Calculated properties

With r²SCAN+rVV10 shifted to the HSE06 gap, we obtain for C6H18Cl4P2Si [P21/c] a direct-transition absorption onset at α = 1 × 10⁴ cm⁻¹ of 5.55 eV, a theoretical absorption onset relative to the band gap of 0.00 eV, a direct-transition absorption onset at α = 10 × 10⁴ cm⁻¹ of 5.72 eV, a 589 nm absorption coefficient due to k-conserving transitions of 0.00 per μm and a theoretical maximum power conversion efficiency of a 0.5 μm thick solar cell from direct absorption of 0.0 %. Calculations on Rb2KHgF5 [Immm] with r²SCAN shifted to the HSE06 gap yield a direct-transition absorption onset at α = 1 × 10⁴ cm⁻¹ of 5.76 eV, a theoretical absorption onset relative to the band gap of 1.68 eV, a direct-transition absorption onset at α = 10 × 10⁴ cm⁻¹ of 5.93 eV, a 589 nm absorption coefficient due to k-conserving transitions of 0.00 per μm and a theoretical maximum power conversion efficiency of a 0.5 μm thick solar cell from direct absorption of 0.0 %. With r²SCAN shifted to the HSE06 gap, we obtain for Cd₂K₃RbH₈ [P-3m1] a direct-transition absorption onset at α = 1 × 10⁴ cm⁻¹ of 4.15 eV, a theoretical absorption onset relative to the band gap of 0.01 eV, a direct-transition absorption onset at α = 10 × 10⁴ cm⁻¹ of 4.86 eV, a 589 nm absorption coefficient due to k-conserving transitions of 0.00 per μm and a theoretical maximum power conversion efficiency of a 0.5 μm thick solar cell from direct absorption of 0.0 %. With r²SCAN+rVV10 shifted to the HSE06 gap, we obtain for C₂₈H₂₆CuN₄O₆ [P-1] a direct-transition absorption onset at α = 1 × 10⁴ cm⁻¹ of 4.46 eV, a theoretical absorption onset relative to the band gap of 0.40 eV, a direct-transition absorption onset at α = 10 × 10⁴ cm⁻¹ of 5.05 eV, a 589 nm absorption coefficient due to k-conserving transitions of 0.00 per μm and a theoretical maximum power conversion efficiency of a 0.5 μm thick solar cell from direct absorption of 0.0 %. Calculations on PaKGeO₅ [C2/c] with r²SCAN shifted to the HSE06 gap+SOC yield a direct-transition absorption onset at α = 1 × 10⁴ cm⁻¹ of 5.41 eV, a theoretical absorption onset relative to the band gap of 0.42 eV, a direct-transition absorption onset at α = 10 × 10⁴ cm⁻¹ of 6.09 eV, a 589 nm absorption coefficient due to k-conserving transitions of 0.00 per μm and a theoretical maximum power conversion efficiency of a 0.5 μm thick solar cell from direct absorption of 0.0 %. With r²SCAN+rVV10 shifted to the HSE06 gap, we obtain for PuNa₂KCl₆ [R3] a direct-transition absorption onset at α = 1 × 10⁴ cm⁻¹ of 6.23 eV, a theoretical absorption onset relative to the band gap of 2.46 eV, a direct-transition absorption onset at α = 10 × 10⁴ cm⁻¹ of 6.31 eV, a 589 nm absorption coefficient due to k-conserving transitions of 0.00 per μm and a theoretical maximum power conversion efficiency of a 0.5 μm thick solar cell from direct absorption of 0.0 %. With r²SCAN shifted to the HSE06 gap, we obtain for LaRaF₅ [C2/c] a direct-transition absorption onset at α = 1 × 10⁴ cm⁻¹ of 9.01 eV, a theoretical absorption onset relative to the band gap of 0.06 eV, a direct-transition absorption onset at α = 10 × 10⁴ cm⁻¹ of 9.15 eV, a 589 nm absorption coefficient due to k-conserving transitions of 0.00 per μm and a theoretical maximum power conversion efficiency of a 0.5 μm thick solar cell from direct absorption of 0.0 %. With r²SCAN+U shifted to the HSE06 gap, we obtain for MoTl₂F₅ [C2/c] a direct-transition absorption onset at α = 1 × 10⁴ cm⁻¹ of 3.46 eV, a theoretical absorption onset relative to the band gap of 0.50 eV, a direct-transition absorption onset at α = 10 × 10⁴ cm⁻¹ of 4.99 eV, a 589 nm absorption coefficient due to k-conserving transitions of 0.00 per μm and a theoretical maximum power conversion efficiency of a 0.5 μm thick solar cell from direct absorption of 1.8 %. With r²SCAN+rVV10 shifted to the HSE06 gap, we obtain for ThGeI₆ [P-31m] a direct-transition absorption onset at α = 1 × 10⁴ cm⁻¹ of 2.95 eV, a theoretical absorption onset relative to the band gap of 0.08 eV, a direct-transition absorption onset at α = 10 × 10⁴ cm⁻¹ of 3.05 eV, a 589 nm absorption coefficient due to k-conserving transitions of 0.00 per μm and a theoretical maximum power conversion efficiency of a 0.5 μm thick solar cell from direct absorption of 5.2 %. Calculations on KPuS₂O₈ [P-1] with r²SCAN shifted to the HSE06 gap yield a direct-transition absorption onset at α = 1 × 10⁴ cm⁻¹ of 3.59 eV, a theoretical absorption onset relative to the band gap of 0.01 eV, a direct-transition absorption onset at α = 10 × 10⁴ cm⁻¹ of 7.02 eV, a 589 nm absorption coefficient due to k-conserving transitions of 0.00 per μm and a theoretical maximum power conversion efficiency of a 0.5 μm thick solar cell from direct absorption of 0.7 %. With r²SCAN shifted to the HSE06 gap, we obtain for Bi₂Ba₃F₁₂ [P1] a direct-transition absorption onset at α = 1 × 10⁴ cm⁻¹ of 6.77 eV, a theoretical absorption onset relative to the band gap of 0.00 eV, a direct-transition absorption onset at α = 10 × 10⁴ cm⁻¹ of 6.95 eV, a 589 nm absorption coefficient due to k-conserving transitions of 0.00 per μm and a theoretical maximum power conversion efficiency of a 0.5 μm thick solar cell from direct absorption of 0.0 %. Calculations on Au₂CsPS₄ [I222] with r²SCAN+rVV10 shifted to the HSE06 gap yield a direct-transition absorption onset at α = 1 × 10⁴ cm⁻¹ of 3.09 eV, a theoretical absorption onset relative to the band gap of 0.44 eV, a direct-transition absorption onset at α = 10 × 10⁴ cm⁻¹ of 3.83 eV, a 589 nm absorption coefficient due to k-conserving transitions of 0.00 per μm and a theoretical maximum power conversion efficiency of a 0.5 μm thick solar cell from direct absorption of 4.7 %. With r²SCAN shifted to the HSE06 gap, we obtain for LiHC₂O₂ [P-1] a direct-transition absorption onset at α = 1 × 10⁴ cm⁻¹ of 4.69 eV, a theoretical absorption onset relative to the band gap of 0.09 eV, a direct-transition absorption onset at α = 10 × 10⁴ cm⁻¹ of 4.72 eV, a 589 nm absorption coefficient due to k-conserving transitions of 0.00 per μm and a theoretical maximum power conversion efficiency of a 0.5 μm thick solar cell from direct absorption of 0.0 %. With r²SCAN+rVV10 shifted to the HSE06 gap, we obtain for C8H12ClNO6 [P-1] a direct-transition absorption onset at α = 1 × 10⁴ cm⁻¹ of 5.06 eV, a theoretical absorption onset relative to the band gap of 0.03 eV, a direct-transition absorption onset at α = 10 × 10⁴ cm⁻¹ of 5.06 eV, a 589 nm absorption coefficient due to k-conserving transitions of 0.00 per μm and a theoretical maximum power conversion efficiency of a 0.5 μm thick solar cell from direct absorption of 0.0 %. With r²SCAN+U shifted to the HSE06 gap, we obtain for Ta₃VP₆O₂₄ [P1] a direct-transition absorption onset at α = 1 × 10⁴ cm⁻¹ of 3.97 eV, a theoretical absorption onset relative to the band gap of 0.57 eV, a direct-transition absorption onset at α = 10 × 10⁴ cm⁻¹ of 6.02 eV, a 589 nm absorption coefficient due to k-conserving transitions of 0.00 per μm and a theoretical maximum power conversion efficiency of a 0.5 μm thick solar cell from direct absorption of 0.1 %. With r²SCAN shifted to the HSE06 gap, we obtain for Rb₃PuAs₂O₈ [C2/m] a direct-transition absorption onset at α = 1 × 10⁴ cm⁻¹ of 4.56 eV, a theoretical absorption onset relative to the band gap of 1.24 eV, a direct-transition absorption onset at α = 10 × 10⁴ cm⁻¹ of 5.84 eV, a 589 nm absorption coefficient due to k-conserving transitions of 0.00 per μm and a theoretical maximum power conversion efficiency of a 0.5 μm thick solar cell from direct absorption of 0.2 %.